Crystal  Symmetry  Method  Result
YGa2Sb  P4/mmm  r2SCAN meta-GGA  principal component of the electric field gradient at the yttrium site -2.21 ×10²¹ V/m²; quadrupole asymmetry parameter for yttrium 0.00; principal component of the electric field gradient at the gallium site -7.01 ×10²¹ V/m²; quadrupole asymmetry parameter for gallium 0.94; Ga quadrupolar coupling magnitude 29.0 MHz; highest NQR transition frequency for Ga 16.5 MHz
ZrIrCu$_{2}$  I4/mmm, #139  r2SCAN meta-GGA  principal component of the electric field gradient at the zirconium site 4.86 ×10²¹ V/m²; quadrupole asymmetry parameter for zirconium 0.00; Zr quadrupolar coupling magnitude 20.7 MHz; highest NQR transition frequency for Zr 6.20 MHz; principal component of the electric field gradient at the copper site -1.96 ×10²¹ V/m²; quadrupole asymmetry parameter for copper 0.00
FrY(SeO$_{4}$)$_{2}$  P-3, #147  r2SCAN meta-GGA  principal component of the electric field gradient at the francium site 13.7 ×10²¹ V/m²; quadrupole asymmetry parameter for francium 0.00; principal component of the electric field gradient at the yttrium site -1.84 ×10²¹ V/m²; quadrupole asymmetry parameter for yttrium 0.00; principal component of the electric field gradient at the selenium site -6.14 ×10²¹ V/m²; quadrupole asymmetry parameter for selenium 0.00
CuZnRhO4  Imma  r²SCAN+U  principal component of the electric field gradient at the copper site -14.7 ×10²¹ V/m²; quadrupole asymmetry parameter for copper 0.06; Cu quadrupolar coupling magnitude 78.0 MHz; highest NQR transition frequency for Cu 39.0 MHz; principal component of the electric field gradient at the zinc site -0.52 ×10²¹ V/m²; quadrupole asymmetry parameter for zinc 0.59